Task: estimate the Boltzmann equation in r2SCAN result for SnCaCs2O4 [P2_1/m] (temperature: 300).
Answer: average lattice thermal conductivity at 300 K (r2SCAN) 1.16 W m-1 K-1, κ_lat along the lowest-conductivity axis (T = 300 K, BTE, r²SCAN) 0.92 W m-1 K-1, ratio of maximum to minimum directional lattice thermal conductivity at 300 K from the Boltzmann transport equation with the r2SCAN functional 1.41, mean relative spectral width of the phonon modes at 300 K from Boltzmann transport theory at the r²SCAN level 4.7 % and off-diagonal fraction κOD/κL at 300 K (BTE, r2SCAN) 23 %

Q: What does r2SCAN+rVV10 give for Sn2C8P2O7 [R-3]?
A: The mass density is 2.92 g cm⁻³, the E_coh is 6.19 eV atom⁻¹ and the density of states at the Fermi energy is 0.003 per eV per atom.

Q: What does PBE give for ordered AlAs0.75Sb0.25 [Pmm2] (remark: doubtful)?
A: The total (electronic + ionic) dielectric constant is 12.4.

Q: What does r2SCAN give for NpCdO4 [Cmmm]?
A: The mass density is 8.15 g cm⁻³, the energy above the convex hull of competing phases is -65 meV per atom and the E_coh is 5.28 eV atom⁻¹.